First-principles data

r²SCAN predicts that orthorhombic CoNi in Pnma has an average net Bader charge per Co atom of 0.14 e and an average net Bader charge per Ni atom of -0.14 e.
r²SCAN predicts that orthorhombic La2Pt8As in Amm2 has an average net Bader charge per La atom of 1.77 e, an average net Bader charge per Pt atom of -0.47 e and an average net Bader charge per As atom of 0.20 e.
r²SCAN gives Heusler Co2MnSb an average net Bader charge per Co atom of -0.28 e, an average net Bader charge per Mn atom of 0.62 e and an average net Bader charge per Sb atom of -0.06 e.
r2SCAN+U gives orthorhombic Gd211 in Pnma an average net Bader charge per Ba atom of 1.55 e, an average net Bader charge per Gd atom of 2.10 e, an average net Bader charge per Cu atom of 1.07 e and an average net Bader charge per O atom of -1.36 e.
r2SCAN+rVV10 gives monoclinic C8H6CdClN3O3S in P21 an average net Bader charge per Cd atom of 1.34 e, an average net Bader charge per C atom of 0.29 e, an average net Bader charge per O atom of -1.41 e, an average net Bader charge per N atom of -1.00 e, an average net Bader charge per H atom of 0.14 e and an average net Bader charge per S atom of 3.42 e.
r²SCAN predicts that rhombohedral AgSeS in R3m has an average net Bader charge per Ag atom of 0.47 e, an average net Bader charge per Se atom of -0.05 e and an average net Bader charge per S atom of -0.42 e.
r²SCAN predicts that hexagonal LaCu4Al6 in P-6m2 has an average net Bader charge per La atom of 1.36 e, an average net Bader charge per Cu atom of -2.09 e and an average net Bader charge per Al atom of 1.17 e.
r2SCAN+rVV10 predicts that orthorhombic K2Mg3GeAs4 in C222 has an average net Bader charge per K atom of 0.81 e, an average net Bader charge per Mg atom of 1.59 e, an average net Bader charge per Ge atom of 0.29 e and an average net Bader charge per As atom of -1.67 e.
r²SCAN gives monoclinic La8CoRh2Pt in P2/m an average net Bader charge per La atom of 1.04 e, an average net Bader charge per Co atom of -1.86 e, an average net Bader charge per Rh atom of -2.11 e and an average net Bader charge per Pt atom of -2.22 e.
r²SCAN gives rhombohedral NiTa8C4S8 in R-3m an average net Bader charge per Ni atom of 0.83 e, an average net Bader charge per Ta atom of 1.90 e, an average net Bader charge per C atom of -2.05 e and an average net Bader charge per S atom of -0.98 e.
r²SCAN gives orthorhombic LiSmSn2 in Cmcm an average net Bader charge per Li atom of 0.82 e, an average net Bader charge per Sm atom of 1.45 e and an average net Bader charge per Sn atom of -1.14 e.
r²SCAN predicts that orthorhombic LaWC2 in Pnma has an average net Bader charge per La atom of 1.62 e, an average net Bader charge per W atom of 1.58 e and an average net Bader charge per C atom of -1.60 e.
r²SCAN predicts that rhombohedral Cr3Co2Ga2 in R3m has an average net Bader charge per Cr atom of 0.33 e, an average net Bader charge per Co atom of -0.45 e and an average net Bader charge per Ga atom of -0.05 e.
r2SCAN+rVV10 gives KTlZnCl6 in P312 an average net Bader charge per K atom of 0.87 e, an average net Bader charge per Tl atom of 1.41 e, an average net Bader charge per Zn atom of 1.24 e and an average net Bader charge per Cl atom of -0.59 e.
r2SCAN+rVV10 gives hexagonal Sr6CuBi2 in P-62m an average net Bader charge per Sr atom of 1.19 e, an average net Bader charge per Cu atom of -2.82 e and an average net Bader charge per Bi atom of -2.16 e.
r2SCAN+rVV10 gives tetragonal Fr5CuO2Se in P4/mmm an average net Bader charge per Fr atom of 0.76 e, an average net Bader charge per Cu atom of 0.34 e, an average net Bader charge per O atom of -1.34 e and an average net Bader charge per Se atom of -1.46 e.
r²SCAN gives trigonal La3Ga4Si6 in P-3m1 an average net Bader charge per La atom of 1.43 e, an average net Bader charge per Ga atom of 0.16 e and an average net Bader charge per Si atom of -0.82 e.
r²SCAN predicts that tetragonal CaAu3Ge in P4/nmm has an average net Bader charge per Ca atom of 1.51 e, an average net Bader charge per Au atom of -0.56 e and an average net Bader charge per Ge atom of 0.18 e.
r²SCAN gives tetragonal Al2TeS4 in I4/m an average net Bader charge per Al atom of 2.34 e, an average net Bader charge per Te atom of 0.70 e and an average net Bader charge per S atom of -1.34 e.
r²SCAN gives monoclinic Sr2Al2Si3 in C2/m an average net Bader charge per Sr atom of 1.37 e, an average net Bader charge per Al atom of 1.69 e and an average net Bader charge per Si atom of -2.04 e.
r²SCAN predicts that orthorhombic Nb3RuIr2 in Cmmm has an average net Bader charge per Nb atom of 1.19 e, an average net Bader charge per Ru atom of -0.81 e and an average net Bader charge per Ir atom of -1.38 e.
r²SCAN predicts that tetragonal La2MgIn8 in P4/mmm has an average net Bader charge per La atom of 1.25 e, an average net Bader charge per Mg atom of 1.50 e and an average net Bader charge per In atom of -0.50 e.
r²SCAN gives hexagonal Dy5Ru19P12 in P-62m an average net Bader charge per Dy atom of 1.67 e, an average net Bader charge per Ru atom of -0.18 e and an average net Bader charge per P atom of -0.41 e.
r2SCAN+rVV10 gives monoclinic Rb3Np2ZrS6 in C2/m an average net Bader charge per Rb atom of 0.78 e, an average net Bader charge per Np atom of 1.83 e, an average net Bader charge per Zr atom of 2.02 e and an average net Bader charge per S atom of -1.34 e.